Simulation summary

Co3ZrMgCaNaSi3 (P4mm) by r²SCAN+rVV10 → net magnetization 0.00 μ_B/atom